DFT results

Within DFT-r2SCAN, tetragonal RuPt (space group P4/mmm, no. 123) is found to have a unit cell volume (Z = 1) of 28.79 Å³.
Within DFT-r2SCAN, hexagonal CmCoGa (space group P$\bar{6}$2m, no. 189) is found to have a unit cell volume of 162.9 Å³ and a number of atoms in the cell of 9.